NaAuIn3Sn in Cmcm
functional: r2SCAN meta-GGA
conventional cell volume (Z = 4): 594.0 Å³

ordered WBr1.5Cl1.5 in No. 189
functional: HSE06+D3
conventional cell volume: 205.0 Å³
number of atoms in the cell: 8

AlBeBO4 in No. 146
functional: PBE0
conventional cell volume (hexagonal axes): 1076 Å³
number of formula units Z: 18
volume per atom: 8.540 Å³

Sn2NiSrSi in No. 107
functional: HSE12s
conventional cell volume: 216.7 Å³
number of formula units Z: 2

B2 CuPd in No. 221
functional: DFT (PBE)
conventional cell volume (Z = 1): 27.41 Å³

C15 HfNi2 in Fd-3m
functional: vdW-DF-cx
conventional cell volume: 321.6 Å³
number of atoms in the cell: 24
volume per atom: 13.40 Å³

Cu15Ni in No. 187
functional: r2SCAN meta-GGA
conventional cell volume (16 atoms): 182.1 Å³

rock-salt lithium bromide
functional: r²SCAN+rVV10
conventional cell volume: 160.9 Å³
number of formula units Z: 4

Zn3In2F8 in C2/m
functional: r²SCAN+rVV10
conventional cell volume (Z = 2): 428.2 Å³
volume per atom: 16.47 Å³

SrNd3Te4 in R-3m
functional: r2SCAN meta-GGA
conventional cell volume (hexagonal axes, Z = 3): 799.2 Å³

Al2GaB2N5 in No. 8
functional: PET-MAD-S 1.6 (machine-learned potential)
conventional cell volume (Z = 2): 172.3 Å³

TlSr in No. 221
functional: DFT (PBEsol)
conventional cell volume (2 atoms): 65.16 Å³

CoNiAl2 in Pmma
functional: PET-OMat-S (machine-learned potential)
conventional cell volume: 94.67 Å³
number of formula units Z: 2

ordered Ba0.5Ca0.5NiSi in No. 26
functional: r2SCAN meta-GGA
conventional cell volume (12 atoms): 263.6 Å³

ordered Cd0.5Hg0.5S in No. 115
functional: PBE+D3(BJ)
conventional cell volume (4 atoms): 102.5 Å³

AlBa3O in No. 221
functional: DFT (PBEsol)
conventional cell volume (5 atoms): 155.9 Å³

CSi7 in P3m1
functional: GFN1-xTB (tight binding)
conventional cell volume (Z = 1): 154.3 Å³
volume per atom: 19.28 Å³

IrAs in No. 194
functional: DFT-LDA
conventional cell volume (4 atoms): 64.76 Å³
volume per atom: 16.19 Å³

MgLi2Br4 in No. 65
functional: DFT (PBEsol)
conventional cell volume: 321.4 Å³
number of formula units Z: 2

AuPd5Sb in No. 123
functional: DFT (PBEsol)
conventional cell volume: 116.3 Å³
number of atoms in the cell: 7
volume per atom: 16.62 Å³

TiLaO2Te in No. 123
functional: SevenNet-l3i5 (machine-learned potential)
conventional cell volume: 94.65 Å³
number of atoms in the cell: 5
volume per atom: 18.93 Å³

AlGa2In3P6 in No. 8
functional: r2SCAN meta-GGA
conventional cell volume: 551.1 Å³
number of formula units Z: 2

AlMn3Cr2 in No. 123
functional: MACE-MPA-0 (machine-learned potential)
conventional cell volume: 70.56 Å³
number of formula units Z: 1
volume per atom: 11.76 Å³

ZrTaSe4 in No. 15
functional: PBE+D3(BJ)
conventional cell volume (Z = 4): 538.4 Å³

Li2TaNbO6 in R-3
functional: PBE+U
conventional cell volume (hexagonal axes): 327.5 Å³
number of formula units Z: 3

Rh2Ir7La3 in No. 166
functional: MACE-MPA-0 (machine-learned potential)
conventional cell volume (hexagonal axes): 675.1 Å³
number of atoms in the cell: 36
volume per atom: 18.75 Å³

Fe3MnTi4 in No. 123
functional: r2SCAN meta-GGA
conventional cell volume: 102.6 Å³
number of formula units Z: 1
volume per atom: 12.83 Å³

double perovskite MnNiTl2O6
functional: DFT (PBE)
conventional cell volume (Z = 2): 225.8 Å³
volume per atom: 11.29 Å³

SnGe in F-43m
functional: DFT (PBEsol)
conventional cell volume (8 atoms): 228.0 Å³

NbV3Ga2C2 in P3m1
functional: r2SCAN meta-GGA
conventional cell volume: 99.92 Å³
number of formula units Z: 1

TaW7 in P4/mmm
functional: EAM (force field)
conventional cell volume (8 atoms): 128.4 Å³

Mo2NH in No. 141
functional: DFT (PBEsol)
conventional cell volume (Z = 4): 148.0 Å³